formula; symmetry; theory; remark; result
Fe4O3F5; Cmcm; HSE06; not the ground state; magnetic moment 17.13 μB/formula unit
AlCo2Si; P4/mmm; HSE06; -; magnetic moment 1.44 μB per formula unit
Ca3GdNP2; Immm; optPBE-vdW; another spin order may be lower; magnetic moment 7.0 μB per formula unit
WYB4; Cmmm; r²SCAN+rVV10; -; total magnetic moment per formula unit 0.00 μB
MoMn2Pt; P4/mmm; PBEsol; another spin order may be lower; total magnetic moment 1.87 μB per formula unit
Sc5Si9; Amm2; PBEsol; -; net magnetic moment 0.00 μB per formula unit
LuAg4Ir3S8O32; C2/m; HSE06; -; magnetic moment per formula unit 0.00 μB
WMg3O6; P2_1/c; r²SCANh; -; total magnetization per formula unit 0.00 Bohr magnetons